Sc2Rh5B2Sb in P4/mbm / r²SCAN / mean Bader basin volume (Sc) 10.0 Å³ / mean Bader basin volume (Rh) 17.0 Å³ / mean Bader basin volume (B) 8.1 Å³ / mean Bader basin volume (Sb) 17.6 Å³